Computed values

ScS(100)/ZrSe2(0001) interface by r2SCAN+rVV10 with HSE06 band edges (remark: this method failed a lab check: a barrier's change between two metals on one substrate) => barrier height Φ_Bn 0.13 eV, barrier height Φ_Bp 0.72 eV
Re(0001) on MgWO4(010) (wolframite structure) by r2SCAN+rVV10 with HSE06 band edges => barrier height Φ_Bn 0.706 eV
Al(111)/SrTe(100) interface by r2SCAN+rVV10 with HSE06 band edges (remark: this method failed a lab check: a barrier's change between two metals on one substrate) => barrier height Φ_Bn 0.815 eV, barrier height Φ_Bp 1.38 eV
LaPd3(110)/CuInSe2(110) interface by r2SCAN+rVV10 with HSE06 band edges (remark: this method failed a lab check: a barrier's change between two metals on one substrate) => barrier height Φ_Bn 0.0520 eV, barrier height Φ_Bp 0.689 eV
film of Ni on BP(001) by r2SCAN with HSE06 band edges (remark: this method failed a lab check: a barrier's change between two contacts on one III–V crystal; this method failed a lab check: a barrier's change between two nitrides or other such compounds on Si or Ge) => barrier height Φ_Bn 1.22 eV, barrier height Φ_Bp 0.729 eV
a-Sc0.8Mg0.2O1.4 on a 4H-SiC substrate by r2SCAN with hybrid band edges (remark: a learned potential made the glass; this method failed a lab check: barrier for electrons) => band offset CBM(Sc0.8Mg0.2O1.4) − CBM(4H-SiC) 0.642 eV
Mo2N(001)/ZnCr2O4(100) interface by r2SCAN+rVV10 with HSE06 band edges (remark: this method failed a lab check: a barrier's change between two metals on one substrate) => barrier height Φ_Bn 2.04 eV, barrier height Φ_Bp 2.22 eV
a-Ti0.6Ga0.4O1.8 on a GaN substrate by r2SCAN with hybrid band edges (remark: a learned potential made the glass; this method failed a lab check: barrier for electrons) => band offset CBM(Ti0.6Ga0.4O1.8) − CBM(GaN) 1.037 eV
film of ScSi on Ga2AsSb(110) by r2SCAN with HSE06 band edges (remark: this method failed a lab check: a barrier's change between two contacts on one III–V crystal; this method failed a lab check: a barrier's change between two nitrides or other such compounds on Si or Ge) => barrier height Φ_Bn 0.00 eV, barrier height Φ_Bp 0.41 eV
a-B2Sr2O5 on an InAs substrate by r2SCAN with hybrid band edges (remark: a learned potential made the glass; this method failed its lab check) => band offset CBM(B2Sr2O5) − CBM(InAs) 3.732 eV, band offset VBM(InAs) − VBM(B2Sr2O5) 2.763 eV
a-Hf2Ta2O9 on a Si substrate by r2SCAN with hybrid band edges (remark: a learned potential made the glass; this method failed its lab check) => band offset CBM(Hf2Ta2O9) − CBM(Si) 1.043 eV, band offset VBM(Si) − VBM(Hf2Ta2O9) 3.718 eV
film of Fe3Si on InAlAs2(001) by r2SCAN with HSE06 band edges (remark: this method failed a lab check: a barrier's change between two contacts on one III–V crystal; this method failed a lab check: a barrier's change between two nitrides or other such compounds on Si or Ge) => barrier height Φ_Bn 0.448 eV, barrier height Φ_Bp 0.912 eV
ScRh3(100)/NaYS2(10-14) interface by r2SCAN+rVV10 with HSE06 band edges (remark: this method failed a lab check: a barrier's change between two metals on one substrate) => barrier height Φ_Bn 0.387 eV, barrier height Φ_Bp 2.79 eV
monolayer arsenene on ZrN(100) by r2SCAN+rVV10 with HSE06 band edges (remark: the sheet didn't stay whole; this method failed a lab check: a barrier's change between two contacts, against spectra) => barrier height Φ_Bn 0.337 eV, barrier height Φ_Bp 1.768 eV
Lu(0001)/BeP2(11-1) interface by r2SCAN+rVV10 with HSE06 band edges (remark: this method failed a lab check: a barrier's change between two metals on one substrate) => barrier height Φ_Bn 0.503 eV, barrier height Φ_Bp 1.04 eV
La on InAlAs2(001) by r2SCAN with HSE06 band edges (remark: this method failed a lab check: a barrier's change between two contacts on one III–V crystal; this method failed a lab check: a barrier's change between two nitrides or other such compounds on Si or Ge) => barrier height Φ_Bn -0.00659 eV, barrier height Φ_Bp 1.37 eV